{"formula": "MnGaAlO₄ (manganese gallium aluminum oxide)", "sg": "Cmcm", "xc": "HSE06", "computed smallest valence-to-conduction band separation at the same k-point [eV]": 2.83}
{"formula": "CsNp₂Cl₆ (cesium neptunium chloride)", "sg": "C2/m", "xc": "HSE06", "computed smallest valence-to-conduction band separation at the same k-point [eV]": 1.42}